GdCo2GeSi (I4mm, No. 107); MACE-MPA-0 (machine-learned potential); conventional cell volume (10 atoms) 155.7 Å³; volume per atom 15.57 Å³
CaAg2Bi2 (P4/nmm, No. 129); r²SCAN; conventional cell volume 275.3 Å³; number of formula units Z 2
In2SbBi (P4mm, No. 99); PBE+D3(BJ); conventional cell volume (Z = 1) 114.2 Å³; volume per atom 28.56 Å³
Mg2Cd3ZnSe6 (C222, No. 21); PET-OMAD-S (machine-learned potential); conventional cell volume 634.9 Å³; number of atoms in the cell 24
Cs2ThCl6 (Fm-3m, No. 225); r²SCAN0; conventional cell volume 1272 Å³; number of atoms in the cell 36
AgCuTlInSe4 (I-4, No. 82); r²SCAN; conventional cell volume (16 atoms) 429.1 Å³; volume per atom 26.82 Å³
B2 nickel monoaluminide (Pm-3m, No. 221); MEAM (force field); conventional cell volume (2 atoms) 23.81 Å³
TiRuSi (Pnma); PET-MAD-S 1.6 (machine-learned potential); conventional cell volume (Z = 4) 172.6 Å³; volume per atom 14.38 Å³
Ir4Ni5Pt (Amm2, No. 38); r²SCAN (remark: doubtful); conventional cell volume 252.1 Å³; number of formula units Z 2; volume per atom 12.61 Å³
rhombohedral Ba2BiTaO6; SevenNet-l3i5 (machine-learned potential); conventional cell volume (hexagonal axes) 487.2 Å³; number of formula units Z 3
Cd4TeS3 (P-43m, No. 215); MACE-MPA-0+D3(BJ) (machine-learned potential); conventional cell volume 219.9 Å³; number of formula units Z 1
TaPd2 (I4/mmm, No. 139); optB88-vdW; conventional cell volume 96.95 Å³; number of atoms in the cell 6
Rb4Ce3USe8 (R-3m, No. 166); r²SCAN+rVV10; conventional cell volume (hexagonal axes) 1573 Å³; number of formula units Z 3; volume per atom 32.77 Å³
In3GaAlN5 (Cm, No. 8); PET-OMat-S+D3(BJ) (machine-learned potential); conventional cell volume 273.0 Å³; number of formula units Z 2
AlAsO4 (Cmmm); PET-OMat-S+D3(BJ) (machine-learned potential); conventional cell volume (Z = 2) 109.8 Å³
Ba2MgTe3 (Pnma, No. 62); r²SCAN; conventional cell volume 911.3 Å³; number of formula units Z 4